First-principles data

1. tetragonal KNa$_{2}$O(OH) in I4mm, no. 107, C substituting for O (C$_{\mathrm{O}}$), Wyckoff position 2a (0, 0, 0.36): r2SCAN with HSE06 band edges ZPL energy for hole capture by the -1 charge state 2.67 eV, relaxation energy for hole capture in charge state -1 0.98 eV, average vibrational quantum for hole capture by a center of charge -1 57 meV, lower bound on the Huang–Rhys factor S for hole capture in charge state -1 17.0, crossing-point barrier for nonradiative multiphonon hole capture by the center in charge state -1 0.74 eV, PL peak position for radiative hole capture by the -1 charge state 1.70 eV